DFT results

SbNS2Cl6 (Immm)
functional: rev-vdW-DF2
volume of the unit cell (20 atoms): 506.0 Å³
volume per atom: 25.30 Å³

PbSi3 (P-6m2)
functional: HSE06
volume of the unit cell (Z = 2): 194.0 Å³

KCuC2 (P4_2/mmc)
functional: LDA
remark: doubtful: it relaxed to a cell whose proportions differ from the given one's by over 8%
volume of the unit cell (Z = 2): 162.9 Å³

B2NP (P3m1)
functional: PBEsol
volume of the unit cell: 34.77 Å³
number of formula units Z: 1

iridium(IV) selenide (Pa-3)
functional: LDA
volume of the unit cell: 220.2 Å³
number of atoms in the cell: 12

ordered Hf0.25Zr0.25Ti0.5O2 (Pm)
functional: MACE-MPA-0+D3(BJ) (machine-learned potential)
volume of the unit cell (12 atoms): 218.8 Å³

Hf2TiSiO8 (Cmm2)
functional: PET-OMat-S (machine-learned potential)
volume of the unit cell (24 atoms): 263.0 Å³

vacancy-ordered double perovskite cesium hexabromozirconate
functional: LAK
volume of the unit cell: 1307 Å³
number of formula units Z: 4

LiHgSi12 (P6/mmm)
functional: PBEsol
remark: doubtful: it relaxed to a cell whose proportions differ from the given one's by over 8%
volume of the unit cell: 346.9 Å³
number of formula units Z: 1
volume per atom: 24.78 Å³

ScPdGa (Pnma)
functional: r2SCAN
volume of the unit cell: 206.9 Å³
number of atoms in the cell: 12

SiGeS4 (P2_1)
functional: r2SCAN+D3(BJ)
volume of the unit cell: 282.9 Å³
number of formula units Z: 2

IrPtCu2 (P4mm)
functional: vdW-DF3-opt1
volume of the unit cell (4 atoms): 52.48 Å³